According to r2SCAN, Sn2Mg5Sr (space group Immm, No. 71) has a formation energy relative to the convex hull of 47 meV atom⁻¹, a cohesive energy of 2.41 eV/atom, a DOS at the Fermi level of 0.28 per eV per atom, a bare electronic specific heat coefficient γ of 5.36 mJ/(mol K²), a density ρ of 3.50 g/cm3 and a formation energy per atom including spin-orbit coupling of -0.301 eV/atom.
At the PBEsol+DMFT level, Pd3LuB (space group Pm-3m, No. 221) shows a linear specific heat coefficient γ of 5.110 mJ/(mol K²).
According to r2SCAN, Ga9Ni2La (space group P6/mmm, No. 191) has a formation energy relative to the convex hull of 134 meV atom⁻¹, a cohesive energy of 3.54 eV/atom, a DOS at the Fermi level of 0.53 per eV per atom, a bare electronic specific heat coefficient γ of 15.0 mJ/(mol K²) and a density ρ of 7.09 g/cm3.
According to r2SCAN, ordered Mg2.5Zn0.5In (space group P63/mmc, No. 194) has a formation energy relative to the convex hull of 73 meV atom⁻¹, a cohesive energy of 1.91 eV/atom, a DOS at the Fermi level of 0.28 per eV per atom, a bare electronic specific heat coefficient γ of 2.68 mJ/(mol K²) and a density ρ of 3.78 g/cm3.